Simulation summary

CoB2 in Pmmn; SevenNet-l3i5 (machine-learned potential) (remark: doubtful: it relaxed to a cell whose proportions differ from the given one's by over 8%); cell volume V 46.02 Å³; number of formula units Z 2
cubic GaMo4S8; r²SCAN0; unit cell volume (Z = 4) 923.0 Å³; volume per atom 17.75 Å³
C12H19N3O4 in Pc; r²SCAN+rVV10; volume of the conventional unit cell 651.3 Å³; number of atoms in the cell 76
Mg2Cd5STe6 in R3m; GGA-PBEsol; unit cell volume (hexagonal axes) 1361 Å³; number of atoms in the cell 42; volume per atom 32.40 Å³
AuAl2S3I in Cm; LDA; unit cell volume (14 atoms) 317.2 Å³; volume per atom 22.66 Å³
RbNaI2O6 in Pm; r²SCAN; volume of the conventional unit cell 184.1 Å³; number of formula units Z 1
ZnCd2S2Se in Imm2; vdW-DF2; unit cell volume 325.5 Å³; number of atoms in the cell 12; volume per atom 27.12 Å³
NaLiTa2Te4 in C2/m; r²SCAN; unit cell volume (16 atoms) 383.3 Å³
PbRe2O6 in P-31m; HSE12s; unit-cell volume (9 atoms) 126.2 Å³
Mg13Ti5O12N6 in C2/m; r²SCAN; cell volume 677.5 Å³; number of formula units Z 2
ZrRu3O8 in Immm; r²SCAN; unit cell volume (Z = 2) 268.1 Å³
BaMgCu in P4/nmm; HSE12s; cell volume V 191.2 Å³; number of formula units Z 2; volume per atom 31.86 Å³
K2LaAgI6 in P-3m1; GGA-PBEsol; unit cell volume (Z = 1) 422.5 Å³; volume per atom 42.25 Å³
NiCu in P-6m2; GGA-PBE; unit cell volume 22.71 Å³; number of formula units Z 1
CoF2 in P42/mnm; GGA-PBE; conventional cell volume (Z = 2) 72.06 Å³; volume per atom 12.01 Å³
BaSr2AlO4F in I4/mcm; r²SCAN+D3(BJ)-ATM; unit cell volume (36 atoms) 528.9 Å³
BaSrZn2In2 in Cm; BEEF-vdW; unit cell volume 356.9 Å³; number of formula units Z 2
RbPSe3 in Immm; GGA-PBEsol; unit-cell volume 593.2 Å³; number of formula units Z 4
Rh6PdPt in Cmmm; MACE-MPA-0 (machine-learned potential); unit cell volume 231.0 Å³; number of atoms in the cell 16; volume per atom 14.44 Å³
Cs3KTl2Br6 in C2/m; r²SCAN+rVV10; unit-cell volume 981.6 Å³; number of formula units Z 2
Sb2O3 in P21; r²SCAN+rVV10; unit-cell volume (10 atoms) 172.1 Å³
MnRh2Cd4 in P4/mmm; r²SCAN+rVV10; conventional cell volume 127.9 Å³; number of formula units Z 1
CuTe in P42/mnm; r²SCAN; conventional cell volume (Z = 4) 201.4 Å³; volume per atom 25.18 Å³
ZrGe2O6 in C2/c; r²SCAN; unit cell volume 514.1 Å³; number of formula units Z 4